Simulation summary

## trigonal WMoSe2Te2 [P3m1]
optB88-vdW results
electron effective mass: 0.48 m_e

## LiBGeO4 [I-4], -0.8% biaxial strain in the (001) plane
GGA-PBEsol results
electron effective mass: 0.58 m_e

## ScInAl2N4 [R3m]
GGA-PBEsol results
electron effective mass: 0.56 m_e

## Cd2SSe [P-4m2], on the lattice of Hg2SSe
GGA-PBEsol results
electron effective mass: 0.07 m_e

## dolomite (CaMgC2O6), at 9 gigapascals
GGA-PBEsol results
electron effective mass: 2.06 m_e

## PbLa2Se4 [I-42d]
r²SCAN+rVV10 results
electron effective mass: 0.51 m_e

## rhombohedral HfSiC2 [R3m]
r²SCAN results
remark: doubtful
electron effective mass: 0.69 m_e

## tetragonal GaAlP2 [P-4m2]
optB88-vdW results
electron effective mass: 0.19 m_e